Computed values

caesium ferrate (Cs₂FeO₄) in Pnma, orthorhombic, temperature: 300 | self-consistent phonons (a learned potential corrected by r2SCAN+U, on DFT's structure as the potential relaxed it when warm) | phonon entropy at 300 K by SCPH using a machine-learned potential corrected to r2SCAN+U: 226.8 J/(mol K) | dynamical stabilization temperature from SCPH with an r2SCAN+U-corrected potential: 0.0 K | anharmonicity measure σ without zero-point motion at 300 K from SCPH with an r2SCAN+U-corrected potential: 0.28
In₃Pd₂RhY₃ in P6̄2m, hexagonal | r2SCAN meta-GGA | energy above the hull (EAH): 9 meV/atom | crystal binding energy relative to isolated atoms: 4.56 eV/atom | density of states at the Fermi energy: 0.81 per eV per atom | bare electronic specific heat coefficient γ: 17.19 mJ/(mol K²) | crystallographic density Dx: 7.91 g/cm3
Cu4Al | r2SCAN meta-GGA | volume change relative to the constituent elements: -1.20 % | ΔHf: -60.0 kJ/mol | energy relative to competing phases: 18.0 kJ/mol
Ag₂Ge₂Sm in I4/mmm, tetragonal | r2SCAN, harmonic | upper edge divided by lower edge of the lowest-frequency gap in the r2SCAN phonon spectrum (set to 1 without a gap): 1.15 | phonon zero-point energy computed with the r2SCAN functional: 22.8 meV/atom | r2SCAN phonon entropy Sph(298 K): 207.0 J/(mol K)
Ba₃LaS₄ in P2/c, monoclinic | r2SCAN+rVV10 | 50 K vibrational entropy: 37.6 J/(mol K) | 100 K vibrational entropy: 111.2 J/(mol K) | 200 K vibrational entropy: 224.0 J/(mol K) | 298 K vibrational entropy: 298.4 J/(mol K) | 600 K vibrational entropy: 434.4 J/(mol K) | 1000 K vibrational entropy: 536.0 J/(mol K)
Al₃Li₄Zn in P4̄m2, tetragonal | r2SCAN meta-GGA | energy above the hull (EAH): 0.0 meV/atom | crystal binding energy relative to isolated atoms: 2.55 eV/atom | density of states at the Fermi energy: 0.17 per eV per atom | bare electronic specific heat coefficient γ: 3.20 mJ/(mol K²) | crystallographic density Dx: 2.37 g/cm3
Pd2NiSi2 in P3m1 | PBEsol+DMFT | Sommerfeld coefficient γ: 8.905 mJ/(mol K²)
WFe2Ni in P4/mmm, at 7.5 GPa | PBEsol+DMFT | Sommerfeld coefficient γ: 18.880 mJ/(mol K²)
Mn₂Pd₅Si in Pbam, orthorhombic | r2SCAN meta-GGA | energy above the hull (EAH): 12 meV/atom | crystal binding energy relative to isolated atoms: 4.52 eV/atom | density of states at the Fermi energy: 0.22 per eV per atom | bare electronic specific heat coefficient γ: 4.16 mJ/(mol K²) | crystallographic density Dx: 9.60 g/cm3
InLa₂O₂ in I4/mmm, tetragonal | r2SCAN meta-GGA | heat capacity at 50 K and constant volume: 42.0 J/(mol K) | heat capacity at 100 K and constant volume: 70.5 J/(mol K) | heat capacity at 200 K and constant volume: 100.5 J/(mol K) | heat capacity at 298 K and constant volume: 112.0 J/(mol K) | heat capacity at 600 K and constant volume: 121.0 J/(mol K) | heat capacity at 1000 K and constant volume: 123.5 J/(mol K)
Ni₄Si₃V in P4/mmm, tetragonal | PBEsol+DMFT | Sommerfeld coefficient γ: 14.608 mJ/(mol K²)
Ir₂NbRu in P4/mmm, tetragonal | r2SCAN meta-GGA | energy above the hull (EAH): 0.0 meV/atom | crystal binding energy relative to isolated atoms: 7.29 eV/atom | density of states at the Fermi energy: 0.66 per eV per atom | bare electronic specific heat coefficient γ: 6.20 mJ/(mol K²) | crystallographic density Dx: 16.34 g/cm3 | E_form (SOC): -0.547 eV/atom
NiZn glass (atomic ratio Ni:Zn = 65:35) | r2SCAN meta-GGA (remark: a learned potential made the glass; some cells are partly ordered) | DOS at EF: 0.88 per eV per atom | bare Sommerfeld coefficient: 2.5 ×10⁻⁴ k_B/K per atom
F₁₀I₆Rb₆Sn₅ in C2/m, monoclinic | r2SCAN+rVV10 | 50 K vibrational entropy: 275 J/(mol K) | 100 K vibrational entropy: 567 J/(mol K) | 200 K vibrational entropy: 950 J/(mol K) | 298 K vibrational entropy: 1196 J/(mol K) | 600 K vibrational entropy: 1652 J/(mol K) | 1000 K vibrational entropy: 1993 J/(mol K)
Hf2ZrNi4Si4 in Immm | PBEsol+DMFT | Sommerfeld coefficient γ: 5.06 mJ/(mol K²)
Co₈Mn in I4/mmm, tetragonal | r2SCAN meta-GGA | energy above the hull (EAH): 44 meV/atom | crystal binding energy relative to isolated atoms: 4.57 eV/atom | density of states at the Fermi energy: 0.59 per eV per atom | bare electronic specific heat coefficient γ: 12.42 mJ/(mol K²) | crystallographic density Dx: 8.71 g/cm3
Co₂LuMn in Fm3̄m, cubic | a learned potential, quasi-harmonic to first order, at constant pressure, without any electrons' part, on a structure that the potential relaxed and DFT didn't | constant-pressure heat capacity at 300 K from a machine-learning potential: 97.2 J/(mol K)
CoMnPd₆ in P4/mmm, tetragonal | r2SCAN meta-GGA | energy above the hull (EAH): 22 meV/atom | crystal binding energy relative to isolated atoms: 4.25 eV/atom | density of states at the Fermi energy: 0.82 per eV per atom | bare electronic specific heat coefficient γ: 15.44 mJ/(mol K²) | crystallographic density Dx: 10.76 g/cm3
LiAg3O2 in Ibam | r2SCAN, quasi-harmonic to first order, at constant pressure, with the electrons' part, if any | constant-pressure heat capacity Cp at 300 K computed with the r2SCAN functional: 132.0 J/(mol K)
Mg2Co in I4/mcm | r2SCAN meta-GGA | energy above the hull (EAH): 104 meV/atom | crystal binding energy relative to isolated atoms: 2.61 eV/atom | density of states at the Fermi energy: 0.40 per eV per atom | bare electronic specific heat coefficient γ: 2.85 mJ/(mol K²) | crystallographic density Dx: 3.46 g/cm3
Rh2Co8Pt in C2/m | PBEsol+DMFT | Sommerfeld coefficient γ: 165.2 mJ/(mol K²)
AlPtTi in P6̄2c, hexagonal | r2SCAN meta-GGA | energy above the hull (EAH): 0.0 meV/atom | crystal binding energy relative to isolated atoms: 5.65 eV/atom | density of states at the Fermi energy: 0.43 per eV per atom | bare electronic specific heat coefficient γ: 3.03 mJ/(mol K²) | crystallographic density Dx: 9.43 g/cm3 | E_form (SOC): -0.995 eV/atom
Zn5Ga7 in C2/m | r2SCAN meta-GGA | energy above the hull (EAH): 100 meV/atom | crystal binding energy relative to isolated atoms: 2.17 eV/atom | density of states at the Fermi energy: 0.31 per eV per atom | bare electronic specific heat coefficient γ: 8.9 mJ/(mol K²) | crystallographic density Dx: 6.54 g/cm3
Co₂Pt, (110) thin film, parent-cubic {100} orientation, thickness of about 7 Å, with replacement of the outermost cobalt by rhodium | PBEsol+DMFT | Sommerfeld coefficient γ: 35.91 mJ/(mol K²)